Computed values

crystal & space group & method & remark & Pugh's ductility index (B/G) & longitudinal speed of sound [km s⁻¹] & transverse elastic wave velocity vt [km s⁻¹] & mean sound velocity vm [km s⁻¹] & T_Debye [K] & κL,min [W/(m·K)] \\
\hline
CrFe₁₁Si₄ & R-3m & DFT (r2SCAN) & metallic, and in good metals electrons carry most of the heat & 2.53 & 6.26 & 3.19 & 3.57 & 476 & 1.4 \\
C5H6N3Br & P-1 & r2SCAN+rVV10 & - & 2.52 & 2.92 & 1.49 & 1.67 & 225 & 0.67 \\
CaCoAs & P4/nmm & DFT (r2SCAN) & - & 1.35 & 5.07 & 3.09 & 3.42 & 382 & 0.88 \\
Nb₃Co₄B₇ & Cmcm & DFT (r2SCAN) & metallic, and in good metals electrons carry most of the heat & 1.58 & 8.48 & 4.97 & 5.51 & 784 & 2.3 \\
BaAg₂SiO₄ & I222 & DFT (r2SCAN) & - & 3.09 & 4.57 & 2.17 & 2.44 & 297 & 0.83 \\
HfCoC & P-62m & DFT (r2SCAN) & metallic, and in good metals electrons carry most of the heat & 1.72 & 5.98 & 3.42 & 3.80 & 508 & 1.4 \\
BaSr₂Ge₃S₉ & P-1 & r2SCAN+rVV10 & - & 1.55 & 3.88 & 2.28 & 2.53 & 255 & 0.54 \\
C4H16Cl2CuN4O8 & P-1 & r2SCAN+rVV10 & - & 2.12 & 3.70 & 1.99 & 2.22 & 321 & 1.0 \\
TlCdI₃ & Pnma & r2SCAN+rVV10 & - & 2.34 & 2.35 & 1.23 & 1.37 & 124 & 0.25 \\
FePdPtAg & P4mm & DFT (r2SCAN) & metallic, and in good metals electrons carry most of the heat & 3.20 & 4.24 & 1.99 & 2.24 & 270 & 0.75 \\
BaSr₅Mg₆ & Cmmm & DFT (r2SCAN) & metallic, and in good metals electrons carry most of the heat & 1.73 & 3.63 & 2.08 & 2.31 & 205 & 0.38 \\
CaAl₄Se₇ & Pmn2₁ & r2SCAN+rVV10 & - & 1.49 & 3.46 & 2.06 & 2.28 & 227 & 0.47 \\
C₁₀H₁₆CoO₁₀ & P-1 & r2SCAN+U+rVV10 & - & 2.26 & 4.53 & 2.39 & 2.67 & 391 & 1.3 \\
Ba2IrGa & R3m & r2SCAN+rVV10 & metallic, and in good metals electrons carry most of the heat & 4.80 & 2.08 & 0.84 & 0.95 & 86 & 0.19 \\
BaInAl & C2/m & DFT (r2SCAN) & metallic, and in good metals electrons carry most of the heat & 1.29 & 3.79 & 2.34 & 2.58 & 248 & 0.49 \\
MgNiO₃ & R-3 & r2SCAN+U & - & 1.83 & 8.30 & 4.67 & 5.20 & 736 & 2.2 \\
Sm3Zn11 & Immm & DFT (r2SCAN) & metallic, and in good metals electrons carry most of the heat & 1.93 & 4.23 & 2.34 & 2.61 & 297 & 0.72 \\
ZrRhBi & F-43m & DFT (r2SCAN) & - & 2.35 & 4.54 & 2.37 & 2.65 & 282 & 0.66 \\
HfSbTe & Immm & r2SCAN+rVV10 & metallic, and in good metals electrons carry most of the heat & 1.51 & 4.11 & 2.44 & 2.70 & 275 & 0.58 \\
CaIrN & P42/mmc & DFT (r2SCAN) & metallic, and in good metals electrons carry most of the heat & 2.05 & 4.90 & 2.67 & 2.98 & 348 & 0.88 \\
Cr2(SO4)3 & R-3 & r2SCAN+U & - & 1.41 & 6.35 & 3.84 & 4.24 & 545 & 1.5 \\
ScVIr₂Sb₂ & Pmn2₁ & DFT (r2SCAN) & - & 2.36 & 4.90 & 2.55 & 2.85 & 315 & 0.77 \\
ScNiRuSn & F-43m & DFT (r2SCAN) & metallic, and in good metals electrons carry most of the heat & 2.20 & 5.43 & 2.88 & 3.22 & 382 & 0.99 \\
ZrNbSn & I4/mmm & DFT (r2SCAN) & metallic, and in good metals electrons carry most of the heat & 2.81 & 4.94 & 2.43 & 2.73 & 293 & 0.71 \\
C2HAgN4O2 & P21/c & r2SCAN+rVV10 & - & 3.10 & 3.47 & 1.65 & 1.86 & 249 & 0.77 \\
Ti₂Si₂AsSe & P4mm & DFT (r2SCAN) & metallic, and in good metals electrons carry most of the heat & 1.47 & 6.71 & 4.00 & 4.43 & 524 & 1.3 \\
Ru(Se2O5)(SeO4) & Cc & DFT (r2SCAN) & - & 1.80 & 3.96 & 2.24 & 2.49 & 300 & 0.77 \\
DyFe4Al8 & I4/mmm & DFT (r2SCAN) & metallic, and in good metals electrons carry most of the heat & 1.34 & 6.73 & 4.12 & 4.55 & 554 & 1.4 \\
ZrVSb & I4/mmm & DFT (r2SCAN) & metallic, and in good metals electrons carry most of the heat & 2.62 & 4.88 & 2.46 & 2.75 & 303 & 0.74 \\
Zr₆PdZn & I4/mmm & DFT (r2SCAN) & metallic, and in good metals electrons carry most of the heat & 2.46 & 4.84 & 2.49 & 2.78 & 301 & 0.72 \\
Ba₆Mg₇H₂₆ & Immm & DFT (r2SCAN) & - & 1.45 & 4.80 & 2.88 & 3.19 & 402 & 1.1 \\
Zr₂V₃Fe & R-3m & DFT (r2SCAN) & metallic, and in good metals electrons carry most of the heat & 2.44 & 5.19 & 2.67 & 2.99 & 352 & 0.92 \\